Computed values

When monoclinic ordered Cd0.5Hg0.5S [C2] is calculated with r2SCAN+D3(BJ) (remark: doubtful), the ΔE_mix vs. P3221 HgS and P3221 CdS is 31.13 meV atom⁻¹.